Computed values

r²SCAN+rVV10 run on In6Te7 in P2_1/m finished: unit-cell volume = 811.5 Å³, number of formula units Z = 2, volume per atom = 31.21 Å³
r²SCANh run on CaTiTeO6 in P312 finished: unit-cell volume (9 atoms) = 114.6 Å³
DFT-r2SCAN run on KMgBO3 in P2_13 finished: unit-cell volume (Z = 4) = 316.3 Å³, volume per atom = 13.18 Å³
DFT-HSE06 run on NbCr3C4 in Pm-3m finished: unit-cell volume (8 atoms) = 77.86 Å³, volume per atom = 9.733 Å³
DFT-PBEsol run on Tl2CdSnSe4 in I-42m finished: unit-cell volume = 433.8 Å³, number of atoms in the cell = 16, volume per atom = 27.11 Å³
DFT-PBE run on SrIn2S4 in Cccm finished: unit-cell volume (Z = 4) = 750.1 Å³
DFT-r2SCAN run on Mg7Sn2Bi2 in Cmmm finished: unit-cell volume (Z = 2) = 626.1 Å³
r²SCAN+rVV10 run on ZnPdCl6 in R3 finished: unit-cell volume (hexagonal axes, 24 atoms) = 541.9 Å³
DFT-r2SCAN run on SnNbO4 in Cm finished: unit-cell volume (Z = 4) = 317.5 Å³, volume per atom = 13.23 Å³
SCAN run on CsGaF4 in I-4m2 finished: unit-cell volume = 232.6 Å³, number of atoms in the cell = 12
HISS run on In4NAs3 in Amm2 finished: unit-cell volume = 387.4 Å³, number of formula units Z = 2
DFT-r2SCAN run on YAu3Zn9 in C2/m finished: unit-cell volume = 424.8 Å³, number of formula units Z = 2
PET-MAD-S 1.6 (machine-learned potential) run on SrTiF6 in Fm-3m finished: unit-cell volume (32 atoms) = 629.0 Å³
r²SCAN+U run on CoFeRhO4 in P4_122 finished: unit-cell volume = 304.6 Å³, number of formula units Z = 4, volume per atom = 10.88 Å³
DFT-PBEsol run on ScOs4B4 in I4_1/acd finished: unit-cell volume = 814.3 Å³, number of formula units Z = 8, volume per atom = 11.31 Å³
PET-OMat-S+D3(BJ) (machine-learned potential) run on SnPt2S3Se3 in P3m1 (remark: doubtful: it relaxed to a cell whose proportions differ from the given one's by over 8%) finished: unit-cell volume (9 atoms) = 181.0 Å³